## Co8Pt3 (C2/m)
r2SCAN meta-GGA results
net moment: 1.47 μB per atom

## C14H13ClCuN2O6 (P-1)
r²SCAN+rVV10 results
net moment: 0.03 μB per atom

## Tl2Pb2NpO6 (C2/m)
r²SCAN+U results
net moment: 0.09 μB per atom

## Y4B3 (Cmcm)
r2SCAN meta-GGA results
remark: the magnetic order is undecided
net moment: 0.00 μB per atom

## Zr2CrWTa4C8 (P-1), (001) in-plane biaxial strain of -3%
r2SCAN meta-GGA results
net moment: 0.13 μB per atom

## NaAg2 (Fd-3m)
r2SCAN meta-GGA results
net moment: 0.00 μB per atom

## AcCoO3 (Ibam)
r²SCAN+U results
net moment: 0.00 μB per atom

## Ir4Co (I4/m), (110) surface, 12.6 Å film
SCAN+rVV10 results
net moment: 0.26 μB per atom

## Tl3Ce3PaS8 (R-3m)
r²SCAN+rVV10 results
net moment: 0.00 μB per atom

## VW4Se10 (R3m)
r²SCAN+rVV10 results
net moment: 0.07 μB per atom

## CoNi4 (I4/m)
DFT-LDA results
net moment: 0.79 μB per atom

## Sc6IrBi2 (P-62m)
r2SCAN meta-GGA results
net moment: 0.34 μB per atom